Calculated properties

Task: estimate the DFT-r2SCAN result for NbAs [I41md] ((110)-plane biaxial strain: -2%).
Answer: relative change in the (110) interplanar spacing 0.879 %

Task: estimate the DFT-r2SCAN result for NbIrCo2 [P4/mmm] ((110)-plane biaxial strain: +0.8%).
Answer: relative change in the (110) interplanar spacing -0.468 %